Simulation summary

Task: estimate the r2SCAN+rVV10 result for FrLuSe2 [R-3m].
Answer: ab-plane effective electron mass 0.39 m0 and conduction-band effective mass along c 0.50 m0

Q: What does DFT (r2SCAN) give for hexagonal Ba₂Ge [P-62m, hexagonal]?
A: The bulk elastic modulus is 25 GPa.

Task: estimate the r2SCAN shifted to the HSE06 gap with spin–orbit coupling result for orthorhombic Bi₃SbS₆ [Cmc2₁, orthorhombic].
Answer: real part of the refractive index for E ∥ a at 589 nm 4.36, n (E ∥ b, λ = 589 nm) 4.44 and refractive index at 589 nm for light polarized along c 4.61

Q: What does DFT (r2SCAN) give for CrB-type MnB?
A: The rms vibrational amplitude of manganese along a single axis at T = 0 K is 0.035 Å and the rms vibrational amplitude of boron along a single axis at T = 0 K is 0.053 Å.

Q: What does DFT (r2SCAN) give for rhombohedral MgZn₂Rh₃O₈ [R-3m, rhombohedral]?
A: The plasma frequency is 0.61 eV, the RMS Fermi velocity is 1.18 ×10⁵ m/s, the ρ·λ is 166 ×10⁻¹⁶ Ω m², the minimum plasma energy ħω_p is 0.10 eV, the largest principal value of ω_p is 0.75 eV and the resistivity scaling figure of merit ρλ for the best axis is 112 ×10⁻¹⁶ Ω m².

Q: What does DFT-PBEsol give for orthorhombic V₂Pt [Fmmm, orthorhombic]?
A: The enthalpy of formation is -0.35 eV atom⁻¹.

Task: estimate the DFT (r2SCAN) result for rhombohedral NaTl₂Sc₃F₁₂ [R-3m, rhombohedral].
Answer: Sc–F nearest-neighbor distance 1.98 Å, Na–F nearest-neighbor distance 2.48 Å and Tl–F nearest-neighbor distance 2.66 Å

Q: What does hybrid DFT (HSE06) give for hexagonal Al₂(HPO₃)₃ [P6₃/m, hexagonal]?
A: The computed energy gap is 8.33 eV.

Task: estimate the DFT (r2SCAN) result for trigonal V₂W₃Cr₄ [P-3m1, trigonal].
Answer: V spin moment magnitude (with SOC) 0.86 μ_B and W spin moment magnitude (with SOC) 0.27 μ_B

Q: What does DFT (r2SCAN) give for a neutral Si vacancy in CoNiSi4 [P4/mmm] (Si-rich)?
A: The defect formation energy is 2.17 eV.

Q: What does PET-MAD-S 1.6 (machine-learned potential) give for orthorhombic MgCdZnTe₃ [Imm2, orthorhombic] (remark: without LO-TO splitting)?
A: The highest phonon wavenumber at q = 0 (without LO–TO splitting) is 279 1/cm.

Task: estimate the DFT (r2SCAN) result for rhombohedral CrMoN₂ [R3m, rhombohedral].
Answer: magnetic moment 0.00 μ_B/atom

Task: estimate the DFT (r2SCAN) result for a tetragonal Ta₄Nb₄Ru(110) slab [I4/mmm, tetragonal].
Answer: electron work function 4.71 eV

Task: estimate the hybrid DFT (HSE06) result for BaSrLaBiO6 [P-1].
Answer: optical dielectric constant 4.09, real part of the refractive index 2.02, double refraction 0.016, reflectivity below the band gap 0.114 and electronic polarizability 20.0 Å³ per formula unit

Q: What does r2SCAN+U and HSE06 give for monoclinic Na₂Mn(SO₄)₂ [C2/c, monoclinic]?
A: The wavenumber of the highest-lying longitudinal polar phonon is 1221 1/cm.

Task: estimate the DFT (r2SCAN) result for the random-alloy phase of Ba₀.₆₂₉Sr₀.₃₇₁O₂ [I4/mmm, tetragonal].
Answer: mixing enthalpy 10.4 meV/atom, interaction parameter Ω 0.134 eV per shared site, crystal density 5.30 g/cc and relative volume deviation from Vegard's law 1.2 %

Q: What does hybrid DFT (HSE06) give for orthorhombic Mn₃PdNi₄ [Pmm2, orthorhombic] (remark: not the ground state; doubtful: it includes the strain energy of another functional's geometry)?
A: The enthalpy of formation is 0.03 eV atom⁻¹.

Q: What does r2SCAN+rVV10 give for B2 HoRh(110) deposited on cubic Y₃Al₅O₁₂(110)?
A: The shortest interatomic distance across the interface is 2.17 Å.

Task: estimate the DFT (r2SCAN) result for cubic Ni₂PtSn [Fm-3m, cubic].
Answer: density of states at the Fermi energy 0.55 per eV per atom

Q: What does r2SCAN+rVV10 shifted to the HSE06 gap give for orthorhombic EuAtBr [Pnma, orthorhombic]?
A: The long-wavelength index of refraction is 2.09, the optical dielectric constant is 4.37, the refractive index at 589 nm is 2.15, the long-wavelength Δn is 0.020, the Δn(589 nm) is 0.024 and the reciprocal dispersive power is 23.

Task: estimate the DFT (r2SCAN) result for Mg 2p core-level photoemission in cubic Mg₃Ge₆Sb₈ [P4₃32, cubic] (reference: magnesium, in space group 194).
Answer: electron binding energy with the valence band edge E_v taken as zero 49.63 eV, core-level shift 0.13 eV, initial-state BE shift -0.40 eV and final-state contribution to the CLS 0.53 eV

Task: estimate the r2SCAN with spin–orbit coupling result for monoclinic Re₃S₄Br [P2₁/c, monoclinic].
Answer: valence-band spin-splitting energy 0.00 meV, valence-band spin-splitting strength α_v 0.00 eV Å, energy separation of the spin-split conduction bands 0.00 meV and linear spin-splitting coefficient of the conduction band 0.00 eV Å

Q: What does SOGGA give for a neutral niobium-site vacancy (V_Nb) in tetragonal Nb₂Ru [I4/mmm, tetragonal] (supercell of 27 atoms, under ruthenium-rich conditions) (remark: doubtful: it includes the strain energy of another functional's geometry)?
A: The defect formation energy is 2.32 eV.

Q: What does r2SCAN+rVV10 shifted to the HSE06 gap give for orthorhombic Rb₇H₅S [Cmcm, orthorhombic]?
A: The direct-transition absorption onset at α = 1 × 10⁴ cm⁻¹ is 3.42 eV, the computed optical absorption onset relative to E_g is 0.02 eV, the direct-transition absorption onset at α = 10 × 10⁴ cm⁻¹ is 4.00 eV, the optical absorption coefficient for vertical transitions at a wavelength of 589 nm is 0.00 per μm and the ideal solar conversion efficiency of a 0.5 micron thick PV cell without phonon-assisted absorption is 1.1 %.